{"formula": "Rb4La3CeS8", "sg": "R-3m", "xc": "r²SCAN+rVV10", "effective mass of conduction electrons within the a–b plane [m0]": 1.4, "electron m* (∥ c) [m0]": 1.2}
{"formula": "C10H18CoN2O8", "sg": "P2_1/c", "xc": "r²SCAN+rVV10", "electron m* (∥ c) [m0]": 3.2, "effective electron mass along a* [m0]": 47}
{"formula": "CsNiSbCl6", "sg": "P312", "xc": "r²SCAN+U+rVV10", "effective mass of conduction electrons within the a–b plane [m0]": 20, "electron m* (∥ c) [m0]": 24}
{"formula": "La2HfN2S2", "sg": "I4/mmm", "xc": "r²SCAN", "effective mass of conduction electrons within the a–b plane [m0]": 0.39, "electron m* (∥ c) [m0]": 0.83}
{"formula": "RbIn(PO4)(OH)", "sg": "P4_32_12", "xc": "r²SCAN", "effective mass of conduction electrons within the a–b plane [m0]": 0.47, "electron m* (∥ c) [m0]": 0.44}
{"formula": "Na2Mg(CO3)2", "sg": "R-3", "xc": "r²SCAN", "effective mass of conduction electrons within the a–b plane [m0]": 1.1, "electron m* (∥ c) [m0]": 2.0}
{"formula": "CsNaPbS2", "sg": "C2/m", "xc": "r²SCAN+rVV10", "b-axis electron effective mass [m0]": 0.46, "electron effective mass along a direction 8° from [001] [m0]": 1.3, "electron effective mass at 8° from the normal to the bc plane [m0]": 3.3}
{"formula": "Ba3PbBr4F4", "sg": "P4mm", "xc": "r²SCAN+rVV10", "effective mass of conduction electrons within the a–b plane [m0]": 0.64, "electron m* (∥ c) [m0]": 1.9}
{"formula": "Ba2AlTiTe5", "sg": "Cmc2_1", "xc": "r²SCAN+rVV10", "effective electron mass in the a direction [m0]": 10, "electron m* (∥ c) [m0]": 11, "b-axis electron effective mass [m0]": 48}
{"formula": "Sr2CaOsO6", "sg": "P21/c", "xc": "r²SCAN", "electron effective mass along a direction 4° from [001] [m0]": 3.6, "b-axis electron effective mass [m0]": 5.1, "electron effective mass at 4° from the normal to the bc plane [m0]": 17}
{"formula": "CaV2O4", "sg": "C222_1", "xc": "r²SCAN+U", "electron m* (∥ c) [m0]": 6.6}
{"formula": "Rb2BeGeBr6", "sg": "R3", "xc": "r²SCAN+rVV10", "effective mass of conduction electrons within the a–b plane [m0]": 0.47, "electron m* (∥ c) [m0]": 0.54}
{"formula": "NaAgZrTe3", "sg": "P2_1/m", "xc": "r²SCAN+rVV10", "b-axis electron effective mass [m0]": 0.30, "effective electron mass in the a direction [m0]": 0.44, "m_e* (⊥ ab) [m0]": 3.7}
{"formula": "CaAlCl5", "sg": "C2/c", "xc": "r²SCAN+rVV10", "b-axis electron effective mass [m0]": 0.50, "effective electron mass along a* [m0]": 0.50, "electron m* (∥ c) [m0]": 0.62}
{"formula": "LiInCl2", "sg": "Ima2", "xc": "r²SCAN+rVV10", "electron m* (∥ c) [m0]": 0.84, "effective electron mass in the a direction [m0]": 1.1, "b-axis electron effective mass [m0]": 1.4}
{"formula": "Na4O(CO3)", "sg": "P1", "xc": "r²SCAN", "effective electron mass along a direction 4° from [010] [m0]": 0.51, "electron effective mass along an axis tilted 9 degrees from [101] [m0]": 0.55, "electron effective mass at 23° from the normal to the bc plane [m0]": 0.69}
{"formula": "MgSb2H4F16", "sg": "P-1", "xc": "r²SCAN+rVV10", "electron effective mass along an axis tilted 14 degrees from [011] [m0]": 0.86, "effective electron mass at 23° to the b* axis [m0]": 0.96, "electron m* at 8° relative to the a axis [m0]": 0.97}
{"formula": "Cs2ThI2Br4", "sg": "I4/mmm", "xc": "r²SCAN+rVV10", "electron m* (∥ c) [m0]": 50}
{"formula": "Cs2AcBiS4", "sg": "P2/m", "xc": "r²SCAN+rVV10", "b-axis electron effective mass [m0]": 0.19, "electron effective mass along an axis tilted 7 degrees from [101] [m0]": 0.70, "m_e* along [10−1] [m0]": 2.3}
{"formula": "CuFeI4", "sg": "I-4", "xc": "r²SCAN+U+rVV10", "effective mass of conduction electrons within the a–b plane [m0]": 3.6, "electron m* (∥ c) [m0]": 13}
{"formula": "La3Co2O9", "sg": "Cc", "xc": "r²SCAN+U", "electron effective mass along a direction 3° from [001] [m0]": 43}
{"formula": "Fr4KCl5", "sg": "Immm", "xc": "r²SCAN+rVV10", "effective electron mass in the a direction [m0]": 0.36, "b-axis electron effective mass [m0]": 0.37, "electron m* (∥ c) [m0]": 0.39}
{"formula": "C16H14N4", "sg": "P-1", "xc": "r²SCAN+rVV10", "electron effective mass along an axis tilted 14 degrees from [111] [m0]": 4.6, "electron m* at 10° relative to the a axis [m0]": 11, "electron effective mass along an axis tilted 8 degrees from [01−1] [m0]": 14}
{"formula": "SrSn4Te5", "sg": "Immm", "xc": "r²SCAN+rVV10", "b-axis electron effective mass [m0]": 0.053, "effective electron mass in the a direction [m0]": 0.49, "electron m* (∥ c) [m0]": 0.95}
{"formula": "Li2AgSbBr6", "sg": "R3", "xc": "r²SCAN+rVV10", "effective mass of conduction electrons within the a–b plane [m0]": 1.6, "electron m* (∥ c) [m0]": 0.88}
{"formula": "RbNa2AgO2", "sg": "Pnnm", "xc": "r²SCAN", "b-axis electron effective mass [m0]": 0.65, "electron m* (∥ c) [m0]": 1.0, "effective electron mass in the a direction [m0]": 1.1}
{"formula": "TlPuGeS4", "sg": "P-1", "xc": "r²SCAN+rVV10", "electron effective mass along an axis tilted 16 degrees from [1−10] [m0]": 6.3, "electron effective mass along an axis tilted 16 degrees from [110] [m0]": 30}
{"formula": "RbCuTe", "sg": "C2/m", "xc": "r²SCAN+rVV10", "electron effective mass along an axis tilted 20 degrees from [101] [m0]": 0.20, "b-axis electron effective mass [m0]": 0.23, "electron effective mass along an axis tilted 21 degrees from [10−1] [m0]": 0.33}
{"formula": "AgVP2S6", "sg": "P2/c", "xc": "r²SCAN+rVV10", "electron effective mass at 22° from the normal to the bc plane [m0]": 3.1, "electron effective mass along a direction 22° from [001] [m0]": 6.6, "b-axis electron effective mass [m0]": 9.2}
{"formula": "Rb2NaNbOF5", "sg": "I4mm", "xc": "r²SCAN", "effective mass of conduction electrons within the a–b plane [m0]": 28, "electron m* (∥ c) [m0]": 13}
{"formula": "C15H12N2O3", "sg": "P2_1", "xc": "r²SCAN+rVV10", "b-axis electron effective mass [m0]": 5.1, "electron m* at 6° relative to the a axis [m0]": 6.6, "electron effective mass at 6° from the normal to the ab plane [m0]": 23}
{"formula": "NaLi2TaO4", "sg": "I-42m", "xc": "r²SCAN", "effective mass of conduction electrons within the a–b plane [m0]": 0.64, "electron m* (∥ c) [m0]": 1.7}